Simulation summary

* AlHBr4 (space group #15): r2SCAN + SOC spin splitting ΔEVB 0.00 meV, VB spin-splitting coefficient α 0.00 eV Å, spin-orbit-induced spin splitting in the conduction band 0.00 meV, conduction band spin splitting parameter αc 0.00 eV Å
* HgGa2Se2 (space group R-3m): r2SCAN + SOC spin splitting ΔEVB 0.00 meV, VB spin-splitting coefficient α 0.00 eV Å, spin-orbit-induced spin splitting in the conduction band 0.00 meV, conduction band spin splitting parameter αc 0.00 eV Å
* C12H22F3OP (space group #9): r2SCAN + SOC spin splitting ΔEVB 0.00 meV, spin-orbit-induced spin splitting in the conduction band 0.00 meV
* RbLuSe2 (space group #166): r2SCAN + SOC spin splitting ΔEVB 0.00 meV, VB spin-splitting coefficient α 0.00 eV Å, spin-orbit-induced spin splitting in the conduction band 0.00 meV, conduction band spin splitting parameter αc 0.00 eV Å